DFT results

Compound	Space group	Theory	Remark	Formation energy referenced to the Pm-3m phases of LaPb3 and LaPd3 [meV/atom]
LaPd2Pb	P4/mmm	DFT-LDA	doubtful: the cell and its end members may not have kept one structure	150.4